DFT results

AlNb0.9Ta0.1O4 [#12], substitutionally disordered alloy by r²SCAN -> enthalpy of formation -3.10 eV atom⁻¹
triclinic C26H34O8 [#1] by r2SCAN+rVV10 -> mean atoms-in-molecules (AIM) charge on C 0.29 e, mean atoms-in-molecules (AIM) charge on H 0.06 e, mean atoms-in-molecules (AIM) charge on O -1.18 e
SrAs2O6 [P-31m], As vacancy by r2SCAN with HSE06 band edges -> number of unpaired electrons (q = 0) 1, number of unpaired electrons (q = -1) 0.00, number of unpaired electrons (q = -2) 1, number of unpaired electrons (q = -3) 0.00
amorphous Ni60Co24B16 alloy by r²SCAN (remark: a learned potential made the glass) -> constant-volume specific heat (harmonic approximation, 100 K) 0.231 J/(g K), constant-volume specific heat (harmonic approximation, 150 K) 0.322 J/(g K), constant-volume specific heat (harmonic approximation, 200 K) 0.375 J/(g K), constant-volume specific heat (harmonic approximation, 250 K) 0.407 J/(g K), constant-volume specific heat (harmonic approximation, 300 K) 0.428 J/(g K), constant-volume specific heat (harmonic approximation, 400 K) 0.452 J/(g K)